First-principles data

orthorhombic KRuF4 in Cmcm, No. 63 / DFT (r2SCAN) / total spin moment: 0.00 μB/formula unit
monoclinic Sc2HfO5 in C2/m, No. 12 / DFT (r2SCAN) / total spin moment: 0.00 μB/formula unit
triclinic Ba5Co2SbO10 in P1, No. 1 / PBE+U (remark: another spin order may be lower) / total spin moment: 5.00 μB/formula unit
Cs2LuAuBr6 in Fm-3m / r²SCAN+rVV10 / total spin moment: 0.00 μB/formula unit